formula & space group & theory & remark & result \\
\hline
orthorhombic Al$_{3}$BP$_{3}$As & Pmm2 & optB88-vdW & - & unit cell volume (8 atoms) 151.2 Å³; volume per atom 18.89 Å³ \\
Pd2In3 & P-3m1 & DFT (r2SCAN) & - & unit cell volume (5 atoms) 99.80 Å³; volume per atom 19.96 Å³ \\
Yb2Zr4Nb4C9 & R-3m & DFT (r2SCAN) & - & unit cell volume (hexagonal axes) 758.1 Å³; number of atoms in the cell 57 \\
CoRuGeSi & Pm & DFT (PBE) & - & unit cell volume (8 atoms) 108.3 Å³; volume per atom 13.54 Å³ \\
tetragonal HfWTe$_{8}$ & P422 & MACE-MPA-0 (machine-learned potential) & - & unit cell volume 300.7 Å³; number of formula units Z 1 \\
rhombohedral Bi$_{3}$PTe$_{6}$ & R3m & rev-vdW-DF2 & - & unit cell volume (hexagonal axes) 966.3 Å³; number of atoms in the cell 30 \\
CuInPb2 & I4/mcm & DFT (r2SCAN) & - & unit cell volume 782.4 Å³; number of atoms in the cell 32 \\
orthorhombic NdNiSi$_{2}$ & Cmcm & DFT (r2SCAN) & - & unit cell volume (16 atoms) 274.7 Å³; volume per atom 17.17 Å³ \\
Ga3PO7 & R3m & r2SCAN+D4 & - & unit cell volume (hexagonal axes) 361.6 Å³; number of atoms in the cell 33 \\
hexagonal CoMg & P$\bar{6}$m2 & DFT (PBEsol) & - & unit cell volume 27.75 Å³; number of formula units Z 1; volume per atom 13.87 Å³ \\
diamond cubic Si & Fd-3m & r2SCAN+SOC & - & unit cell volume 161.4 Å³; number of atoms in the cell 8; volume per atom 20.17 Å³ \\
HgSn2Se3 & I4/mmm & DFT (PBEsol) & - & unit cell volume 301.0 Å³; number of atoms in the cell 12 \\
triclinic PbGa$_{2}$GeS$_{6}$ & P1 & r2SCAN+rVV10 & - & unit cell volume 233.1 Å³; number of atoms in the cell 10 \\
GaNb3O6 & P63/mcm & DFT (r2SCAN) & - & unit cell volume 227.0 Å³; number of atoms in the cell 20 \\
orthorhombic ScOBr & Pnma & r2SCAN+rVV10 & - & unit cell volume 771.8 Å³; number of atoms in the cell 36 \\
Ni2AgAl3 & Cmmm & optB86b-vdW & - & unit cell volume (Z = 2) 159.6 Å³ \\
Zn2InHgAl2 & P4mm & DFT (r2SCAN) & - & unit cell volume 112.9 Å³; number of formula units Z 1 \\
orthorhombic Hf$_{2}$N$_{2}$O & Cmc2$_{1}$ & MACE-MPA-0 (machine-learned potential) & doubtful: it relaxed to a cell whose proportions differ from the given one's by over 8% & unit cell volume (20 atoms) 350.7 Å³ \\
trigonal LiSrLaF$_{6}$ & P3 & DFT (r2SCAN) & - & unit cell volume 118.0 Å³; number of atoms in the cell 9 \\
Cu2TiN2 & P-3m1 & GAM & - & unit cell volume 54.26 Å³; number of atoms in the cell 5 \\
orthorhombic Co$_{2}$Ni$_{2}$AlSn & Pmc2$_{1}$ & PET-OMat-S (machine-learned potential) & - & unit cell volume (12 atoms) 152.9 Å³; volume per atom 12.74 Å³ \\
tetragonal RuFe$_{2}$Co$_{3}$ & P4/mmm & DFT (PBEsol) & - & unit cell volume 67.42 Å³; number of formula units Z 1; volume per atom 11.24 Å³ \\
α-PbO2-type SnO$_{2}$ & Pbcn & vdW-DF & - & unit cell volume 156.9 Å³; number of atoms in the cell 12 \\
orthorhombic RbInH$_{2}$ & Pnma & DFT (r2SCAN) & - & unit cell volume (16 atoms) 358.6 Å³ \\